Simulation summary

Crystal	Space group	Functional	Remark	Result
tetragonal ScTi2Pt	P42/mmc	DFT (r2SCAN)	the magnetic order is undecided	total magnetic moment 1.2 μB per formula unit
rhombohedral Tl3Bi3UTe8	R-3m	r2SCAN+rVV10	-	total magnetic moment per formula unit 0.00 μB
cubic V7Ge	Pm-3	DFT-PBEsol	-	net moment per formula unit 0.00 μB
Na4(O2)3	R3c	DFT (r2SCAN)	the magnetic order is undecided	net moment per formula unit 1.0 μB
CuZn	Pnma	DFT (r2SCAN)	-	magnetic moment per formula unit 0.00 μB
monoclinic RbPb2I4Br	C2/m	vdW-DF3-opt2	-	net magnetic moment 0.00 μB per formula unit
tetragonal YBi2CuO4Br2	I-4m2	hybrid DFT (HSE06)	-	total spin moment per formula unit 0.00 μB
trigonal Cs2NbVBr6	P-3m1	r2SCAN+U+rVV10	-	total magnetic moment 0.00 μB/formula unit
hexagonal Co3Ir	P-6m2	DFT (LDA)	-	magnetic moment per formula unit 4.40 μB
monoclinic V2CdBr6	C2/m	rVV10	not the ground state	net moment 6.00 μB/formula unit
trigonal Ag2Al13	P-3m1	DFT (r2SCAN)	-	net moment per formula unit 0.00 μB
monoclinic BaB2O2F4	C2	hybrid DFT (HSE06)	-	magnetic moment 0.00 μB per formula unit